CaMg$_4$Ag$_5$ (P4/mmm, #123); r²SCAN; unscreened plasma energy of free electrons 7.09 eV; least unscreened plasma energy over polarisations 6.48 eV; lowest plasmon 8.30 eV; plasmonic quality −ε1/ε2 at 633 nm 1.3; sunlight absorbed by an opaque piece 17 %; daylight through a 10 nm film 31 %
Ag$_2$CdGeTe$_4$ (I-4, #82); r2SCAN+rVV10; energy above hull 6 meV/atom; cohesive energy 2.89 eV/atom; density 5.97 g/cm³; formation energy with spin-orbit coupling -0.166 eV/atom
Ca$_2$TeI$_2$ (P-3m1, #164); r²SCAN; r2SCAN gap without the coupling 2.89 eV
F-43m BP(110) on Pnma CaTiO3(001); r2SCAN+rVV10; work of separation 1.44 J/m²; shortest distance across 1.47 Å; interface dipole 2.05 eV
ferroelectric lithium tantalate (R3c, #161), O vacancy defect; HSE06 (remark: further charges may be stable); emission width at 300 K (hole capture at charge +1) 0.70 eV
monoclinic dicopper tin trisulfide; vdW-DF-cx; calculated band gap 0.0 eV
(1 1 -1)-oriented patronite vanadium tetrasulfide surface, terminated by 2 S, with S beneath; r2SCAN+rVV10; moment within spheres of topmost atoms (V) 0.96 μB
Mn$_2$Co$_2$RhPtAl$_2$ (P-4m2, #115); r²SCAN; formation energy -0.6 eV/atom
Y$_2$NS (R3m, #160); r²SCAN; magnetisation 0.11 T; spin polarisation at Fermi level -2 %
WRuCu$_2$Al$_6$ (Amm2, #38); r²SCAN; formation energy -0.2 eV/atom
GaUCl$_5$ (C2/c, #15); HSE06; calculated least direct gap 2.95 eV
CaPdZn (P-62m); r²SCAN; mean Bader charge (Ca) 1.35 e; mean Bader charge (Pd) -1.26 e; mean Bader charge (Zn) -0.09 e
Zn$_2$TeSe (P-4m2, #115), free holes; r2SCAN+SOC; Seebeck coefficient at 300 K (doping 1e+18 per cm³) 390 μV/K; Seebeck coefficient at 300 K (doping 1e+19 per cm³) 216 μV/K; Seebeck coefficient at 300 K (doping 1e+20 per cm³) 108 μV/K; Seebeck coefficient at 300 K (doping 1e+21 per cm³) 35 μV/K
C11b Cr2Al (I4/mmm); r2SCAN+rVV10; volume 12 Å³/atom
AgGaGeSe$_4$ (I-4, #82), negative charge carriers (e⁻); r2SCAN+SOC; highest power factor over relaxation time (300 K) 8.9 ×10¹⁰ W/(m K² s); highest power factor over relaxation time (600 K) 21 ×10¹⁰ W/(m K² s); highest power factor over relaxation time (900 K) 29 ×10¹⁰ W/(m K² s)
Y$_2$HfCo (Pnma, #62); r²SCAN; mean Bader basin volume (Y) 18.7 Å³; mean Bader basin volume (Hf) 29.3 Å³; mean Bader basin volume (Co) 27.7 Å³
Hf$_2$Co$_3$Si (P6$_3$/mmc, #194); r²SCAN; absorption of a small sphere in water (400 to 700 nm) 12 μm²/μm³; absorption of a small sphere in water (700 to 1350 nm) 3.8 μm²/μm³
BiAlRuO$_6$ (P4$_2$nm, #102); r²SCAN; distance to the next valence band of its spin 0.09 eV
(1 0 5)-oriented BaNdAlO$_4$ surface (I4mm, #107); r²SCAN (remark: may be polar); surface energy 1.6 J/m2
VCrCoIr (Pmmm, #47); r²SCAN; wavelength (dip in reflectance) 440 nm; reflectance (dip in reflectance) 61 %
KFeSeS (C2); r²SCAN; Curie temperature 343 K; mean field temperature 1910 K; Curie Weiss temperature -2200 K; magnon bandwidth 232 meV
MgCo$_6$As$_4$ (P-6m2, #187); r²SCAN; states at the Fermi level per eV per atom of its element (Co 3d) 0.43; states at the Fermi level per eV per atom of its element (As 4s) 0.017; states at the Fermi level per eV per atom of its element (As 4p) 0.14
trigonal Ti2SSeTe2 (P3m1, no. 156); r2SCAN+rVV10; lowest optical phonon at the zone centre (negative if imaginary) 23.07 cm⁻¹
C$_5$H$_5$N$_2$NaO$_4$ (P-1, #2); r2SCAN+rVV10; mean Bader charge (Na) 0.90 e; mean Bader charge (C) 0.46 e; mean Bader charge (O) -0.91 e; mean Bader charge (N) -0.55 e; mean Bader charge (H) 0.31 e